First-principles data

[GGA-PBE] HfWO4 (P4/mmm): unit cell volume (Z = 1) = 63.06 Å³, volume per atom = 10.51 Å³
[DFT-LDA] Ge2SbInTe5 (P3m1): conventional cell volume (Z = 1) = 253.4 Å³
[r²SCAN] Sr2PtCu (R3m): cell volume V (hexagonal axes) = 385.7 Å³, number of formula units Z = 3, volume per atom = 32.14 Å³
[PET-OMat-S (machine-learned potential)] Ir3Ge7-type molybdenum antimonide: volume of the unit cell = 902.1 Å³, number of formula units Z = 4
[r²SCAN] FeRuIrGe (F4̄3m, no. 216): cell volume = 216.5 Å³, number of formula units Z = 4, volume per atom = 13.53 Å³
[PBE+D3(BJ)] SnSTe (P6₃mc, no. 186): unit cell volume = 154.3 Å³, number of formula units Z = 2, volume per atom = 25.72 Å³
[r²SCAN] InAl₄BAs₆ (P3m1, no. 156): conventional cell volume = 267.7 Å³, number of formula units Z = 1, volume per atom = 22.31 Å³
[HSE] PdF2 (Pbca): cell volume V = 190.4 Å³, number of formula units Z = 4